| compound | space group | theory | result |
|---|---|---|---|
| Mg$_{12}$Pd$_5$Ga$_2$ | C2/m | DFT-r2SCAN | principal component of the electric field gradient at the gallium site -4.76 ×10²¹ V/m²; Ga quadrupolar asymmetry parameter η$_Q$ 0.22; absolute value of the nuclear quadrupole coupling constant of gallium 19.7 MHz; max. NQR freq. (Ga) 9.92 MHz |
| C14H16CuN4O5 | P-1 | r2SCAN+rVV10 | principal component of the electric field gradient at the copper site -17.8 ×10²¹ V/m²; Cu quadrupolar asymmetry parameter η$_Q$ 0.05; absolute value of the nuclear quadrupole coupling constant of copper 94.7 MHz; max. NQR freq. (Cu) 47.4 MHz |
| Sc5Co2Al4 | Pbam | DFT-r2SCAN | principal component of the electric field gradient at the cobalt site 7.02 ×10²¹ V/m²; Co quadrupolar asymmetry parameter η$_Q$ 0.70; absolute value of the nuclear quadrupole coupling constant of cobalt 71.3 MHz; max. NQR freq. (Co) 14.5 MHz |
| KFeAlF$_6$ | C2/c | r2SCAN+U | principal component of the electric field gradient at the potassium site -1.60 ×10²¹ V/m²; K quadrupolar asymmetry parameter η$_Q$ 0.15; absolute value of the nuclear quadrupole coupling constant of potassium 2.33 MHz; max. NQR freq. (K) 1.17 MHz; principal component of the electric field gradient at the iron site 17.9 ×10²¹ V/m²; Fe quadrupolar asymmetry parameter η$_Q$ 0.61 |
| BiCdPuO$_6$ | P-31c | r2SCAN+U | principal component of the electric field gradient at the bismuth site 6.71 ×10²¹ V/m²; Bi quadrupolar asymmetry parameter η$_Q$ 0.00; absolute value of the nuclear quadrupole coupling constant of bismuth 68.4 MHz; max. NQR freq. (Bi) 11.4 MHz; principal component of the electric field gradient at the cadmium site 4.81 ×10²¹ V/m²; Cd quadrupolar asymmetry parameter η$_Q$ 0.00 |
| SrCa3Te4 | Cmmm | r2SCAN+rVV10 | principal component of the electric field gradient at the strontium site -0.20 ×10²¹ V/m²; Sr quadrupolar asymmetry parameter η$_Q$ 0.84; absolute value of the nuclear quadrupole coupling constant of strontium 1.48 MHz; max. NQR freq. (Sr) 0.233 MHz |
| copper indium vanadium sulfide (Cu2InVS4) | Ama2, #40 | DFT-r2SCAN | principal component of the electric field gradient at the indium site -4.03 ×10²¹ V/m²; In quadrupolar asymmetry parameter η$_Q$ 0.11; absolute value of the nuclear quadrupole coupling constant of indium 75.3 MHz; max. NQR freq. (In) 12.5 MHz; principal component of the electric field gradient at the vanadium site -0.64 ×10²¹ V/m²; V quadrupolar asymmetry parameter η$_Q$ 0.43 |
| ordered Cd$_{0.25}$Zn$_{0.75}$Al$_2$S$_4$ | R3m | DFT-r2SCAN | principal component of the electric field gradient at the cadmium site 0.123 ×10²¹ V/m²; Cd quadrupolar asymmetry parameter η$_Q$ 0.00 |